Computed values

At the r2SCAN level, a Zr₃Y₅N₈(011̄2) slab in #166 shows a surface energy γ of 1.3 J m⁻². At the r2SCAN+rVV10 level, the (100) surface plane of GeTe₂ (germanium ditelluride) in #122 shows a surface energy γ of 0.4 J m⁻². According to r2SCAN, a double perovskite MnSr₂TeO₆(012) slab in #14 (remark: may be polar) has a surface energy γ of 1.1 J m⁻². According to r2SCAN+U+rVV10, a VTiLiO₄(011) slab in #74 has a surface energy γ of 1.4 J m⁻². According to r2SCAN, a Cu₄YSi₂(131) slab in #65 has a surface energy γ of 1.5 J m⁻². At the r2SCAN+rVV10 level, a Cu₂LiSbS₄(101) slab in #121 shows a surface energy γ of 0.5 J m⁻². At the r2SCAN level, a Ca₆CSb₂O(110) slab in #225 (remark: may be polar) shows a surface energy γ of 1.4 J m⁻². At the LDA level, an AlAu(210) slab in #62 shows a surface energy γ of 1.3 J m⁻².